According to r2SCAN, tetragonal CdF4Pb (P4/mmm, no. 123) has an average volume per atom of 15.0 Å³ per atom.
According to PBEsol, orthorhombic PtSn3Ta2 (Pmma, no. 51) has an average volume per atom of 20.0 Å³ per atom.
According to r2SCAN, tetragonal Ag2S2Sr (I41/amd, no. 141) has an average volume per atom of 23.9 Å³ per atom.
According to HSE06, orthorhombic Al3InP4 (Amm2, no. 38) has an average volume per atom of 21.7 Å³ per atom.
According to r2SCAN+U, triclinic CdO12Pu3Rb2 (P-1, no. 2) has an average volume per atom of 18.1 Å³ per atom.
At the r2SCAN level, rhombohedral AlCa4Zn2 (R-3m, no. 166) shows an average volume per atom of 27.9 Å³ per atom.
According to r2SCAN, orthorhombic MgO5V2 (Cmcm, no. 63) (under an applied pressure of 6 GPa) has an average volume per atom of 12.0 Å³ per atom.
At the PBEsol level, orthorhombic Au3Cs2Se4 (Fmmm, no. 69) shows an average volume per atom of 30.3 Å³ per atom.
At the r2SCAN+rVV10 level, RbPa2Br8 (P-1) shows an average volume per atom of 35.3 Å³ per atom.
At the r2SCAN level, ScPd3Au2 (Cmmm) shows an average volume per atom of 16.3 Å³ per atom.
According to r2SCAN, monoclinic Ag2CaF8Sn (P2/m, no. 10) has an average volume per atom of 14.4 Å³ per atom.
At the PBEsol level, AuMgBi (P3m1) shows an average volume per atom of 23.2 Å³ per atom.
At the r2SCAN level, tetragonal Co9NdSi4 (I4/mcm, no. 140) shows an average volume per atom of 12.2 Å³ per atom.
According to EAM (force field), cubic CoW3 (Pm-3n, no. 223) has an average volume per atom of 15.6 Å³ per atom.
According to HSE06+D3, orthorhombic carbon diselenide (CSe2) (Cmce, no. 64) (under an applied pressure of 0.5 GPa) has an average volume per atom of 29.9 Å³ per atom.
According to MS2, cubic GeS6SiSr2 (Fm-3m, no. 225) has an average volume per atom of 21.1 Å³ per atom.